First-principles data

Calculations on Sr₄InS₅ [No. 79] with r2SCAN+rVV10 yield a reflectance at 450 nm of 22 %, a reflectance at 550 nm of 21 %, a reflectance at 633 nm of 19 % and a reflectance at 650 nm of 19 %.

Calculations on Co8Rh [I4/mmm] with r2SCAN yield a volume per atom of 11.3 Å³/atom.

With r2SCAN, we obtain for CaCuGe₂O₆ [No. 14] a u_rms(Ge) along a at 298 K of 0.067 Å, a Ge rms displacement from equilibrium along b, ⟨u_b²⟩^(1/2), at 298 K of 0.067 Å, a Ge c-axis RMS displacement at 298 K of 0.067 Å, a u_rms(O) along a at 298 K of 0.089 Å, an O rms displacement from equilibrium along b, ⟨u_b²⟩^(1/2), at 298 K of 0.087 Å and an O c-axis RMS displacement at 298 K of 0.083 Å.

With r2SCAN, we obtain for beta-tin tetraborate an a-axis electron effective mass of 0.65 mₑ, an electron effective mass along [001] of 0.67 mₑ and an electron effective mass me* along the b direction of 0.74 mₑ.

With SevenNet-l3i5 (machine-learned potential), we obtain for HfV2C2 [Immm] a bulk modulus B0 of 217 GPa.

Calculations on SrIr4SnP2 [P4/mmm] with r2SCAN yield a first-neighbor distance r(Ir–P) of 2.28 Å, a first-neighbor distance r(Ir–Sn) of 2.71 Å and a first-neighbor distance r(Sr–P) of 3.31 Å.

Calculations on YSc₃Cu₂ [No. 26] with r2SCAN yield a local magnetic moment on Y of 0.14 μ_B.

Calculations on Mg2AlBiO6 [R3] with PBEsol (remark: doubtful) yield a hole eff. mass (directional harmonic avg.) of 2.196 mₑ.

With r2SCAN, we obtain for HfZrC [No. 156] a colour parameter L* of 66, a CIELAB a* of 13, a b* value of 0.00 and a CIELAB chroma of 13.

With r2SCAN, we obtain for ordered Ta₀.₅Nb₀.₅Pt [No. 12] (biaxial ε∥ = +1.6%, (001) plane) a largest Pt–ligand distance in the first coordination shell of 2.940 Å and a lattice strain Δd/d0 of the (001) planes of -1.161 %.

Calculations on KNaNpCl6 [P-31c] with r2SCAN+U yield a convex hull distance ΔE_hull of 0.0 meV per atom and a crystallographic density Dx of 2.95 g/cc.

With r2SCAN, we obtain for SrGe(PO₄)₂ [No. 15] a F_vib(50 K) of 93 meV per atom, a F_vib(100 K) of 92 meV per atom, a F_vib(200 K) of 84 meV per atom, a F_vib(298 K) of 71 meV per atom, a F_vib(600 K) of -1 meV per atom and a F_vib(1000 K) of -147 meV per atom.